DFT results

r2SCAN meta-GGA run on Sc6Au5Sn [Immm, #71] finished: conventional cell volume (24 atoms) = 477.8 Å³
PET-MAD-S 1.6+D3(BJ) (machine-learned potential) run on Cs2TiBrI4Cl [Cm, #8] finished: unit cell volume = 694.5 Å³, number of atoms in the cell = 18, volume per atom = 38.58 Å³
DFT (PBE) run on ferroelectric LiNbO3 [R3c] finished: unit cell volume (hexagonal axes, Z = 6) = 325.6 Å³, volume per atom = 10.85 Å³
HSE12 run on ordered Sn0.1Si0.3Ge0.6 [Cm, #8] finished: volume of the unit cell = 458.5 Å³, number of atoms in the cell = 20
HSE06 hybrid DFT run on AuMg3Zn2 [Amm2, #38] finished: unit cell volume = 211.7 Å³, number of atoms in the cell = 12
SevenNet-l3i5 (machine-learned potential) run on SnGe9 [Imm2, #44] finished: volume of the unit cell = 495.7 Å³, number of formula units Z = 2
r²SCAN+rVV10 run on Nb2V2O7F5 [P1, #1] finished: volume of the conventional unit cell (16 atoms) = 215.7 Å³, volume per atom = 13.48 Å³
r²SCAN+SOC run on ZrNbZn [I4mm, #107] finished: unit cell volume (Z = 2) = 109.3 Å³
LAK run on Ca2Mg3ZnP4 [P-3m1, #164] finished: unit cell volume = 420.8 Å³, number of formula units Z = 2, volume per atom = 21.04 Å³
r²SCAN+rVV10 run on Ga2AlGe3As3O18 [P312, #149] finished: volume of the unit cell (Z = 1) = 249.8 Å³, volume per atom = 9.250 Å³
r2SCAN meta-GGA run on cesium thallium trichloride [Fm-3m, #225] finished: volume of the conventional unit cell (40 atoms) = 1392 Å³
DFT (PBE) run on Ba3In2O5Cl2 [I4/mmm] finished: unit cell volume (Z = 2) = 473.2 Å³